Calculated properties

We ran r²SCAN+rVV10 on Zr3WN6 (space group Ia-3, cubic) and found that its ρ_calc is 7.25 g cm⁻³, its decomposition energy ΔE_d (compound minus competing phases) is 28 meV atom⁻¹ and its cohesive energy per atom is 6.96 eV per atom.
When glassy Si–Sb–Te–Se (26 at.% Si, 5 at.% Sb, 51 at.% Te and 18 at.% Se) is calculated with r²SCAN+rVV10 (remark: a learned potential made the glass), the volumetric mass density is 4.383 g cm⁻³, the E is 14.9 GPa, the mean number of nearest neighbours is 2.59, the bond length (mean) is 2.526 Å and the ΔE_form is -0.0871 eV per atom.
We ran r²SCAN on MgHf(BO3)2 (space group R-3, rhombohedral) and found that its ρ_calc is 5.43 g cm⁻³, its decomposition energy ΔE_d (compound minus competing phases) is 5 meV atom⁻¹ and its cohesive energy per atom is 6.82 eV per atom.
When wadsleyite (Mg2SiO4) (space group Imma, orthorhombic) is calculated with r²SCAN, the ρ_calc is 3.47 g cm⁻³, the decomposition energy ΔE_d (compound minus competing phases) is 38 meV atom⁻¹ and the cohesive energy per atom is 5.82 eV per atom. Experimentally, it has a density of 3473 kg/m³ (wadsleyite (β spinel), 290 K, high-pressure phase, value at zero pressure).